Calculated properties

We ran r²SCAN+rVV10 on PdO2 (R-3m) and found that its calculated monolayer band gap is 1.78 eV and its calculated lowest single-layer direct bandgap is 2.20 eV. When C₁₂H₁₄AgN₃O₃S (Pc) is calculated with HSE06 hybrid DFT, the calculated monolayer band gap is 2.79 eV. When CaAgTeBr (R3̄m) is calculated with HSE06 hybrid DFT, the calculated monolayer band gap is 2.73 eV. When AuInTe₂ (Pbcn) is calculated with HSE06 hybrid DFT, the calculated monolayer band gap is 2.34 eV. When C₄H₁₀CoKN₂O₇ (P2/c) is calculated with HSE06 hybrid DFT, the calculated monolayer band gap is 5.22 eV. When Ge4As2Te7 (R-3m) is calculated with HSE06 hybrid DFT, the calculated monolayer band gap is 0.38 eV. We ran r²SCAN+rVV10 on Na₂SeI₆ (R3̄) and found that its calculated monolayer band gap is 2.09 eV, its calculated lowest single-layer direct bandgap is 2.14 eV and its calculated monolayer bandgap with SOC is 1.83 eV. When ScPSe₂S₂ (P1̄) is calculated with HSE06 hybrid DFT, the calculated monolayer band gap is 2.53 eV. When NiRe₂O₈ (nickel perrhenate) (C2/m) is calculated with HSE06 hybrid DFT, the calculated monolayer band gap is 4.69 eV.